Simulation summary

DFT-r2SCAN run on MgRh2Bi in I4/mmm finished: worst-axis ρ0λ = 39.3 ×10⁻¹⁶ Ω m²
DFT-r2SCAN run on intermetallic Nb2V3Fe in P63/mmc finished: worst-axis ρ0λ = 15.6 ×10⁻¹⁶ Ω m², degree of spin polarization of the current = -4 %